First-principles data

## CoSb6Te2 (No. 189)
MACE-MPA-0 (machine-learned potential) results
unit cell volume: 244.8 Å³
number of atoms in the cell: 9

## CoBaTe3 (No. 194)
r2SCAN results
cell volume (10 atoms): 302.7 Å³
volume per atom: 30.27 Å³

## TiCrP (Pnma)
r2SCAN results
cell volume V: 160.2 Å³
number of formula units Z: 4

## BaHgSn (P63mc)
r2SCAN+rVV10 results
unit cell volume: 199.9 Å³
number of atoms in the cell: 6
volume per atom: 33.32 Å³

## PtMg8Si2 (No. 12)
r2SCAN results
cell volume V: 424.4 Å³
number of formula units Z: 2

## germanium-II
GFN1-xTB (tight binding) results
unit cell volume: 76.87 Å³
number of atoms in the cell: 4

## C2H3P (No. 36)
HSE06+D3 results
remark: doubtful: two programs disagree under rVV10
unit cell volume (Z = 4): 344.9 Å³

## Al3Zr2Hf2 (No. 191)
PBEsol results
unit cell volume (7 atoms): 133.0 Å³

## HfIrCoAl (F-43m)
r2SCAN results
unit cell volume (Z = 4): 237.1 Å³

## HgCdZn2Te4 (No. 111)
PBE results
volume of the unit cell: 263.3 Å³
number of formula units Z: 1
volume per atom: 32.92 Å³

## KBa4Bi3O (I4/mcm)
HSE06 results
unit cell volume (36 atoms): 1381 Å³
volume per atom: 38.36 Å³

## Ba3CN3 (No. 176)
r2SCAN+rVV10 results
conventional cell volume (Z = 2): 297.1 Å³